## monoclinic SrNp2O6 (No. 15)
DFT (r2SCAN) results
unit cell volume: 490.3 Å³
number of formula units Z: 4
volume per atom: 13.62 Å³

## tetragonal SrCaRu2O6 (No. 123)
CHGNet 0.3.0 (machine-learned potential) results
unit cell volume: 123.8 Å³
number of formula units Z: 1